SevenNet-0 (machine-learned potential) run on Ru2Si in P6_3/mmc finished: unit-cell volume = 80.59 Å³, number of formula units Z = 2, volume per atom = 13.43 Å³
r2SCAN+U run on In7SnV8O28 in C2 finished: volume of the conventional unit cell (88 atoms) = 1180 Å³
DFT (LDA) run on ScCrIr6 in P4/mmm finished: volume of the conventional unit cell = 110.7 Å³, number of formula units Z = 1, volume per atom = 13.83 Å³
PET-OMat-S (machine-learned potential) run on ordered AlAs0.5P0.5 in Cm finished: conventional cell volume (16 atoms) = 354.4 Å³